CsLiZnCl4 (I-4) / PBE / magnetic moment per formula unit 0.00 μB
Ir3PtZnGa3 (P4mm) / r²SCAN / magnetic moment per formula unit 0.00 μB
triclinic HFeSe2 (P-1) / PBEsol / magnetic moment per formula unit 0.00 μB
Cd3(SH)S2Cl (Pm) / r2SCAN+rVV10 / magnetic moment per formula unit 0.00 μB
sulvanite-type copper niobium sulfide / HSEsol / magnetic moment per formula unit 0.00 μB
monoclinic MnPd3In (C2/c) / r²SCAN / magnetic moment per formula unit 0.00 μB
tetragonal Fe4IrGa5 (P4/mmm) / PBEsol (remark: another spin order may be lower) / magnetic moment per formula unit 2.38 μB
tetragonal TaNi15Sb4 (P4/mmm) / r²SCAN / magnetic moment per formula unit 2.31 μB
MnCo4Ga5 (P4/mmm) / optPBE-vdW (remark: other calculations of this phase find no net moment) / magnetic moment per formula unit 2.34 μB
orthorhombic InSbTe (Pnma) / r2SCAN+rVV10 / magnetic moment per formula unit 0.00 μB
KCoS2 (I-42d) / r²SCAN / magnetic moment per formula unit 0.00 μB
rhombohedral TaVC2 (R-3m) / r²SCAN / magnetic moment per formula unit 0.00 μB
tetragonal Cs4CrTe4 (I-42m) / MS2 (remark: another spin order may be lower) / magnetic moment per formula unit 2.00 μB
cubic MnFe3Si4 (Im-3m) / r²SCAN / magnetic moment per formula unit 0.00 μB
rhombohedral CsHo2Te3 (R3m) / r²SCAN (remark: 4f moments left out) / magnetic moment per formula unit 0.00 μB
tetragonal CrOF2 (P4/mmm) / PBEsol (remark: not the ground state) / magnetic moment per formula unit 2.0 μB
rhombohedral Cu3Pd3S8 (R-3m) / r²SCAN / magnetic moment per formula unit 0.00 μB
rhombohedral NaBaY(BO3)2 (R-3) / r²SCAN / magnetic moment per formula unit 0.00 μB
monoclinic Sn4TeS3 (Pm) / r2SCAN+rVV10 / magnetic moment per formula unit 0.00 μB
rhombohedral Nb3O (R-3c) / r2SCAN+rVV10 / magnetic moment per formula unit 0.00 μB
BaBe3O4 (P-62c) / r²SCAN / magnetic moment per formula unit 0.00 μB
cubic V3Cr13 (Pm-3m) / PBE / magnetic moment per formula unit 0.00 μB
fluorite-type holmium dihydride / r²SCAN (remark: 4f moments left out) / magnetic moment per formula unit 0.00 μB
triclinic Na3LiWO5 (P-1) / r²SCAN / magnetic moment per formula unit 0.00 μB
monoclinic CuHg(SeO3)2 (P21/c) / LAK (remark: in its own antiferromagnetic order) / magnetic moment per formula unit 0.00 μB
monoclinic Ca2Ti3O8 (C2/m) / r²SCAN / magnetic moment per formula unit 0.00 μB
tetragonal YRuAsO (P4/nmm) / r²SCAN / magnetic moment per formula unit 0.00 μB
Ga(CO3)F (P21/m) / r2SCAN+rVV10 / magnetic moment per formula unit 0.00 μB
monoclinic InHfPSe6 (P21/c) / r2SCAN+rVV10 / magnetic moment per formula unit 0.00 μB
orthorhombic AgMgPtO4 (Imma) / r²SCAN / magnetic moment per formula unit 0.00 μB
CePd3Ga8 (R-3m) / r²SCAN / magnetic moment per formula unit 1.01 μB
orthorhombic Al2VO5 (Cmcm) / PBEsol / magnetic moment per formula unit 1.00 μB